Simulation summary

Calculations on α-PbO2-type GeO2 (Pbcn) (applied [001]–[010] shear of +1.8%) with DFT-LDA yield a calculated band gap of 2.05 eV. As measured, unstrained GeO2 (rutile, P42/mnm) has a band gap of 4.6 eV.

Calculations on ScZrRuZn intermetallic (P4mm) with DFT (r2SCAN) yield a calculated band gap of 0.00 eV.